First-principles data

Ra₂YIrO₆ (Fm3̄m); hybrid DFT (HSE06); computed Eg 0.9 eV
TaNbO5 (Cc); DFT (r2SCAN); elastic modulus c44 34.2 GPa; elastic modulus c55 50.7 GPa; elastic modulus c66 52.5 GPa; elastic modulus c15 37.3 GPa; elastic modulus c25 26.5 GPa; elastic modulus c35 34.8 GPa
dicopper tin trisulfide (010) grown on lanthanum tantalate (001); r2SCAN+rVV10; work of separation W_sep 0.97 J/m²; shortest nearest-neighbour distance across the interface 2.01 angstrom; potential step due to the interface dipole 2.03 eV
RaMn₂Cm₂O₇ (I4/mmm); r2SCAN+U; Vzz at the Ra nucleus 23.4 ×10²¹ V/m²; ηQ(Ra) 0.00; Vzz at the Mn nucleus 0.74 ×10²¹ V/m²; ηQ(Mn) 0.00; unsigned quadrupole coupling constant (QCC) of Mn 5.94 MHz; highest ν_NQR(Mn) 1.78 MHz
V₄Co₅Bi₅ (I4̄); DFT (PBEsol); me* 1.11 m_e
SnC5Si2 (I-4); GFN1-xTB (tight binding); volume 10 Å³ per atom
BiIrS₃ (Pnma); hybrid DFT (HSE06); computed min. direct gap 1.82 eV
Ce₂Ni₂Zn (Immm); DFT (r2SCAN); per-atom electron population of the occupied Ce(5d) states 2.8; barycentre of the filled part of the Ce 5d band referenced to the Fermi energy -2.16 eV; per-atom electron population of the occupied Ce(4f) states 1.1; barycentre of the filled part of the Ce 4f band referenced to the Fermi energy -0.61 eV; per-atom electron population of the occupied Ni(3d) states 8.8; barycentre of the filled part of the Ni 3d band referenced to the Fermi energy -2.13 eV
wurtzite gallium mononitride (P6₃mc), Crᵢ; r2SCAN with HSE06 band edges (remark: further charges may be stable); (+2/+3) level relative to the valence band maximum 1.62 eV; (+2/+3) level's depth below the conduction band minimum 1.58 eV; (+1/+2) level relative to the valence band maximum 2.38 eV; (+1/+2) level's depth below the conduction band minimum 0.82 eV
Cs₆RaCl₈ (Fm3̄m); r2SCAN+rVV10; E_hull 71 meV/atom; cohesive energy 3.52 eV per atom; theoretical density 3.25 g/cm3; spin-orbit-corrected formation energy per atom -2.396 eV per atom
CaY₄Rh₅ (P4/mmm); DFT (r2SCAN) (remark: metallic, and in good metals electrons carry most of the heat); bulk-to-shear modulus ratio 2.74; longitudinal sound velocity 4.50 km/s; transverse acoustic velocity 2.23 km/s; vm 2.50 km/s; Debye temperature (ΘD) 275 K; minimum lattice thermal conductivity κ_min 0.68 W/m·K
Sc2TiN3 (I4/mmm); DFT (r2SCAN); plasma frequency ωp 4.87 eV; RMS Fermi velocity 6.56 ×10⁵ m/s; ρλ 14.0 ×10⁻¹⁶ Ω m²; min. plasma freq. 4.82 eV; ωp,max 4.89 eV; figure of merit ρλ along the optimal transport axis 13.6 ×10⁻¹⁶ Ω m²
alpha′H-calcium orthosilicate (Pnma); DFT (r2SCAN); per-atom electron population of the occupied Si(3p) states 0.9; occupied Si 3p band center relative to the valence band maximum -3.64 eV; per-atom electron population of the occupied O(2p) states 5.3; occupied O 2p band center relative to the valence band maximum -2.09 eV
Zr₄NiC₃ (P6₃/mmc); DFT (r2SCAN); ρλ product along the least favorable axis 61.1 ×10⁻¹⁶ Ω m²
CoMoN₂ (P6₃mc); DFT (r2SCAN) (remark: doubtful; without LO-TO splitting); top zone-centre optical mode 834 cm^-1
tetragonal strontium hafnium oxide, +1.5% uniaxial strain along [110], other dimensions held; hybrid DFT (HSE06); computed Eg 5.6 eV; vs measured: unstrained SrHfO3 (cubic perovskite, Pm-3m): band gap = 6.1 eV
HfZr₂S₃Se₃ (R3), two-dimensional structure, 1 layer; PET-OMAD-S+D3(BJ) (machine-learned potential); cleavage energy 0.7 J/m²
Mg4MnTe4Se (I-4); r2SCAN+rVV10; AFM–PM transition temperature TN 2.3 K; magnetic transition temperature from mean-field theory (MFT) 3.3 K; ΘCW -4.8 K; magnon bandwidth 0.42 meV; maximum spin-wave velocity 0.32 km/s; slowest spin-wave velocity vsw 0.10 km/s
Ba₂ZnSi₂O₇ (C2/c), F_O, site 8f at 0.11 0.13 0.13, in the growth that favours it most; r2SCAN with HSE06 band edges; defect formation energy at the valence band maximum (q = +1) -2.42 eV; defect formation energy at the valence band maximum (q = -1) 7.48 eV
Nb₂RuPd (P4/mmm); DFT (r2SCAN) (remark: metallic, and in good metals electrons carry most of the heat); bulk-to-shear modulus ratio 2.91; longitudinal sound velocity 5.50 km/s; transverse acoustic velocity 2.67 km/s; vm 3.00 km/s; Debye temperature (ΘD) 354 K; minimum lattice thermal conductivity κ_min 0.95 W/m·K
ZnCd₃SeTe₃ (Pmm2); DD-RSH-CAM; computed Eg 1.8 eV
C₈H₁₂O₆P₂ (P2₁/c); r2SCAN+rVV10; avg. Bader vol. (C) 10.8 Å³; avg. Bader vol. (H) 4.6 Å³; avg. Bader vol. (P) 3.5 Å³; avg. Bader vol. (O) 17.8 Å³
Be₈Sn₇GeAs₁₂P₄ (P1), (110) surface plane; DFT (r2SCAN) (remark: perhaps lowered by a distortion); surface formation energy 0.9 J/m²
Mn2Co2Al7 (C2/m); DFT (r2SCAN); avg. Bader vol. (Mn) 21.1 Å³; avg. Bader vol. (Co) 20.3 Å³; avg. Bader vol. (Al) 9.6 Å³